Computed values

1. brannerite-type MnV2O6 (C2/m): r²SCAN+rVV10 unit cell volume (Z = 2) 196.2 Å³
2. Co$_{3}$Ge (P6$_{3}$/mmc, No. 194): r2SCAN meta-GGA unit cell volume 90.24 Å³, number of formula units Z 2
3. SrCeN$_{2}$ (R$\bar{3}$m, No. 166): r²SCAN+D3(BJ) unit cell volume (hexagonal axes, 12 atoms) 203.4 Å³
4. Co$_{3}$PtSi$_{4}$ (R3, No. 146): GFN1-xTB (tight binding) unit cell volume (hexagonal axes) 301.8 Å³, number of formula units Z 3
5. TiGeO$_{2}$ (P2/m, No. 10): r²SCAN+U unit cell volume (32 atoms) 498.9 Å³
6. Ge (P6/mmm): DFT (PBEsol) unit cell volume 18.36 Å³, number of atoms in the cell 1
7. BiAuTe2 (R-3m): r²SCAN+rVV10 unit cell volume (hexagonal axes, Z = 3) 337.0 Å³
8. HfPtNiGa (P-6m2): PET-OMat-S (machine-learned potential) unit cell volume (8 atoms) 128.0 Å³, volume per atom 15.99 Å³
9. CaIn$_{2}$C$_{2}$ (P2/m, No. 10): WC unit cell volume 89.75 Å³, number of atoms in the cell 5, volume per atom 17.95 Å³
10. Pt$_{3}$Rh (Pm$\bar{3}$m, No. 221): DFT-LDA unit cell volume (4 atoms) 57.76 Å³
11. TeMoO$_{6}$ (P4mm, No. 99): DFT (PBEsol) (remark: doubtful) unit cell volume (Z = 1) 109.3 Å³
12. CuNbO$_{3}$ (R$\bar{3}$c, No. 167): MACE-MPA-0 (machine-learned potential) unit cell volume (hexagonal axes) 347.3 Å³, number of formula units Z 6
13. PbGe (F$\bar{4}$3m, No. 216): PW91 unit cell volume (8 atoms) 272.0 Å³
14. GeSi$_{5}$C$_{6}$ (P31m, No. 157): PET-OMat-S (machine-learned potential) unit cell volume 129.2 Å³, number of atoms in the cell 12
15. RbBe2BO3F2 (R32): DFT (PBE) unit cell volume (hexagonal axes) 355.8 Å³, number of atoms in the cell 27
16. PtAl$_{7}$ (Fm$\bar{3}$m, No. 225): vdW-DF3-opt1 unit cell volume (32 atoms) 495.6 Å³
17. NiCu$_{2}$Al$_{3}$ (Cmmm, No. 65): DFT (PBEsol) unit cell volume (Z = 2) 149.0 Å³
18. Hf$_{3}$Ga (P6$_{3}$/mmc, No. 194): r2SCAN meta-GGA unit cell volume (Z = 2) 159.2 Å³, volume per atom 19.90 Å³
19. NiAuSn$_{2}$ (P2$_{1}$/m, No. 11): DFT (PBEsol) unit cell volume 149.4 Å³, number of formula units Z 2, volume per atom 18.68 Å³
20. SrMg$_{3}$SiN$_{4}$ (I4$_{1}$/a, No. 88): revTPSS unit cell volume (Z = 16) 1816 Å³, volume per atom 12.61 Å³
21. CaPd$_{2}$Ga (Fm$\bar{3}$m, No. 225): r2SCAN meta-GGA unit cell volume 278.1 Å³, number of atoms in the cell 16, volume per atom 17.38 Å³
22. ordered InP$_{0.5}$As$_{0.5}$ (P$\bar{4}$m2, No. 115): RPBE unit cell volume (4 atoms) 117.1 Å³, volume per atom 29.29 Å³
23. B2 RbF: SevenNet-0 (machine-learned potential) unit cell volume (2 atoms) 41.42 Å³
24. Ru$_{3}$Pd$_{3}$Al$_{4}$Ga$_{2}$ (C2/m, No. 12): r2SCAN meta-GGA unit cell volume 329.8 Å³, number of atoms in the cell 24, volume per atom 13.74 Å³
25. KBaFe4P4 (Cmmm): r2SCAN meta-GGA unit cell volume 383.6 Å³, number of atoms in the cell 20, volume per atom 19.18 Å³
26. Mg$_{2}$HfZn$_{3}$ (P4/mmm, No. 123): r²SCAN+SOC unit cell volume (6 atoms) 103.7 Å³
27. CsSrH$_{3}$ (Pm$\bar{3}$m, No. 221): DFT (PBEsol) unit cell volume (Z = 1) 110.4 Å³, volume per atom 22.08 Å³
28. ordered Sn$_{0.5}$Ge$_{0.5}$Se$_{2}$ (P$\bar{3}$m1, No. 164): rev-vdW-DF2 unit cell volume 146.5 Å³, number of atoms in the cell 6, volume per atom 24.42 Å³
29. K$_{2}$Li$_{2}$TiSe$_{4}$ (C2/m, No. 12): r²SCAN+D3(BJ)-ATM unit cell volume 408.7 Å³, number of formula units Z 2
30. orthorhombic tridymite (SiO$_{2}$) (C222$_{1}$, No. 20): non-SCC DFTB (tight binding) unit cell volume 333.8 Å³, number of formula units Z 8
31. NH$_{4}$SmI$_{4}$ (P2/c, No. 13): r2SCAN meta-GGA unit cell volume 598.8 Å³, number of atoms in the cell 20
32. Eu$_{2}$CN$_{2}$Cl$_{2}$ (C2/m, No. 12): r2SCAN meta-GGA unit cell volume 287.1 Å³, number of formula units Z 2